First-principles data

Q: What does r2SCAN meta-GGA give for the Zr2CuGe4(100) surface (Amm2)?
A: The surface energy σ is 0.47 J/m².

Q: What does DFT (PBEsol) give for the (110) face of cesium hexachloroselenate(IV) (Fm-3m) (7.3 Å film)?
A: The surface energy σ is 0.10 J/m².

Task: estimate the HSE06 hybrid DFT result for the Mg3Y3CuSi2(10-10) surface (P-62m) (6.2 Å film) (remark: doubtful: it includes the strain energy of another functional's geometry).
Answer: surface energy σ 1.38 J/m²

Q: What does r2SCAN meta-GGA give for the Ge2TcO6(010) surface (P2_1/c)?
A: The surface energy σ is 1.14 J/m².

Task: estimate the r2SCAN meta-GGA result for the α-V3S(110) surface (V termination above 2 V).
Answer: surface energy σ 1.75 J/m²

Q: What does r2SCAN+rVV10 give for the Zr2CoGa(010) surface (P2_1/m) (3.7 Å film)?
A: The surface energy σ is 2.00 J/m².

Task: estimate the SevenNet-l3i5 (machine-learned potential) result for the FeAsTe(010) surface (P2_1/c) (12.1 Å film).
Answer: surface energy σ 0.75 J/m²

Task: estimate the r2SCAN meta-GGA result for the gamma-calcium orthosilicate(011) surface.
Answer: surface energy σ 1.22 J/m²

Task: estimate the r2SCAN meta-GGA result for the (0001) surface of Sr3Mg2In (P-3m1) (ending in half a plane of Mg over Sr and Mg).
Answer: surface energy σ 0.58 J/m²

Task: estimate the r2SCAN meta-GGA result for the CaTe3(210) surface (P-42_1m).
Answer: surface energy σ 0.18 J/m²

Q: What does r2SCAN meta-GGA give for the Ca2PdO4(111) surface (Pbam)?
A: The surface energy σ is 1.41 J/m².

Q: What does r2SCAN meta-GGA give for the In2TeS4(112) surface (P4_2/mcm)?
A: The surface energy σ is 0.37 J/m².

Task: estimate the r2SCAN meta-GGA result for the Rb2Se2O7(110) surface (C2/c).
Answer: surface energy σ 0.21 J/m²

Q: What does r2SCAN meta-GGA give for the LiSrBiMoO6(011) surface (P2_1)?
A: The surface energy σ is 0.54 J/m².

Q: What does r2SCAN meta-GGA give for the CoMnN2(111) surface (I-42d)?
A: The surface energy σ is 1.53 J/m².

Q: What does r2SCAN meta-GGA give for the La9Ce3N13(21-31) surface (R3)?
A: The surface energy σ is 0.76 J/m².

Task: estimate the r2SCAN meta-GGA result for the nickel(110) surface (Fm-3m) (a half layer of Ni termination above Ni).
Answer: surface energy σ 2.54 J/m²
As measured, Ni (Fm-3m) has a mean surface energy of 1.81 J/m² (solid at melting point).

Task: estimate the r2SCAN meta-GGA result for the Nb3Al2C(110) surface (P4_132) (2 Nb termination above 2 Al).
Answer: surface energy σ 2.38 J/m²

Task: estimate the r2SCAN meta-GGA result for the (210) surface of CoScCrO4 (P4122) (remark: may be polar).
Answer: surface energy σ 1.70 J/m²

Task: estimate the r2SCAN meta-GGA result for the CaMgMnP2(01-12) surface (P3m1).
Answer: surface energy σ 0.93 J/m²

Q: What does r2SCAN meta-GGA give for the GaOF(201) surface (P4_12_12)?
A: The surface energy σ is 0.96 J/m².

Task: estimate the r2SCAN+U result for the LiCrTc2O6(01-12) surface (R3).
Answer: surface energy σ 1.37 J/m²

Q: What does HSEsol give for the (110) surface of LaHfRh2 (P4/mmm) (4.6 Å film) (remark: doubtful: it includes the strain energy of another functional's geometry)?
A: The surface energy σ is 1.21 J/m².

Q: What does r2SCAN meta-GGA give for the LaCuZn2(021) surface (Cmcm) (La termination above Zn)?
A: The surface energy σ is 1.17 J/m².

Task: estimate the r2SCAN meta-GGA result for the LuHf3Pt4Sn4(111) surface (P-43m).
Answer: surface energy σ 1.64 J/m²

Q: What does r2SCAN meta-GGA give for the Y2MgGa2(310) surface (P4/mbm)?
A: The surface energy σ is 1.28 J/m².

Task: estimate the r2SCAN+rVV10 result for the ordered Mg0.75Zn0.25Te(100) surface (P-43m).
Answer: surface energy σ 0.62 J/m²

Task: estimate the r2SCAN meta-GGA result for the NaSr2Ga7(011) surface (C222).
Answer: surface energy σ 0.61 J/m²

Q: What does r2SCAN meta-GGA give for the (100) surface of CoIn5 (I4/mcm) (6.9 Å film) (remark: doubtful: it includes the strain energy of another functional's geometry)?
A: The surface energy σ is 0.57 J/m².

Task: estimate the r2SCAN meta-GGA result for the TlSe-type In0.5Ga0.5Se(100) surface (I4/mcm) (4.0 Å film).
Answer: surface energy σ 0.30 J/m²

Task: estimate the r2SCAN+rVV10 result for the CuCdBeAlTe4(101) surface (I-4).
Answer: surface energy σ 0.56 J/m²

Q: What does r2SCAN meta-GGA give for the Cu27Se16(011) surface (Pm)?
A: The surface energy σ is 0.20 J/m².